First-principles data

Al7MgSr2 (#115), germanium incorporated on the aluminum sublattice (site 3 of 5), 1 out of 28 | r2SCAN+rVV10 | density of states within about 0.4 eV of the Fermi level: 0.242 states/eV per atom
TmTe (Fm-3m) | r2SCAN+rVV10 (remark: 4f moments left out) | magnetic moment: 0.00 μB/atom
Ag4ZnAl3 (I4/mmm) | r²SCAN | colour CIELAB (L*): 90 | colour CIELAB (a*): 1 | colour CIELAB (b*): 3 | colour CIELAB (C*): 4
PdNi5 (#123), spin-restricted | WC (remark: doubtful: it includes the strain energy of another functional's geometry) | energy relative to the ferromagnetic start: 48.27 meV per Ni atom
Y4N2S3 (#12) | r²SCAN | energy above hull: 0.0 meV/atom | cohesive energy: 6.12 eV/atom | density: 4.17 g/cm³
In3Te4 (R-3m) | r2SCAN+rVV10 | calculated band gap with spin-orbit coupling: 0.00 eV
MgGeTeO6 (#163) | r²SCAN | shear modulus: 79.1 GPa | Young's modulus: 199 GPa | Poisson ratio: 0.26 | density: 5.47 g/cm³ | hydrostatic bulk modulus: 128 GPa | universal anisotropy index: 0.62
BaOsTeO6 (P312) | r2SCAN shifted to the HSE06 gap | refractive index at long wavelengths: 2.51 | electronic permittivity: 6.30 | refractive index at 589 nm: 1.90 | birefringence at long wavelengths: 0.829 | birefringence at 589 nm: 0.018 | onset of direct absorption at 1 per μm: 1.32 eV
Ni7Mn (#225) | Meep, on r2SCAN | wire-grid extinction ratio at 365 nm: 26.8 dB | wire-grid transmittance at 365 nm: 69 %
Ca4AsPO (#107), p-type conduction | r2SCAN+SOC | highest power factor over relaxation time (300 K): 8.2 ×10¹⁰ W/(m K² s) | highest power factor over relaxation time (600 K): 25 ×10¹⁰ W/(m K² s) | highest power factor over relaxation time (900 K): 42 ×10¹⁰ W/(m K² s)
Ti2VB2 (Immm) | r²SCAN | quadrupole coupling size (V): 8.77 MHz | highest NQR line (V): 1.83 MHz | field gradient Vzz (B): 0.40 ×10²¹ V/m² | field gradient's asymmetry (B): 0.03 | quadrupole coupling size (B): 0.389 MHz | highest NQR line (B): 0.195 MHz
Al2Ru6Ni3Ir (#156) | GGA-PBEsol | density of states within about 0.4 eV of the Fermi level: 1.250 states/eV per atom
K2MgZn2Se4 (C2/m), at 300 K | r2SCAN+rVV10 | frequency below which heat is carried in 100 nm grains (50%): 57 cm-1 | frequency below which heat is carried in 100 nm grains (90%): 170 cm-1
amorphous HfSiAlON (21.5 at.% Hf, 13.3 at.% Si, 4.3 at.% Al, 30.4 at.% O and 30.4 at.% N) | r2SCAN+rVV10 (remark: a learned potential made the glass) | harmonic heat capacity (500 K): 0.401 J/(g K) | harmonic heat capacity (600 K): 0.420 J/(g K)
In3BN2P2 (P-4m2), +0.75% biaxial strain in the (001) plane | r²SCAN (remark: without LO-TO splitting) | highest zone-center phonon: 640 cm-1
Pt2La5 (#15) | GGA-PBEsol | formation energy: -0.66 eV/atom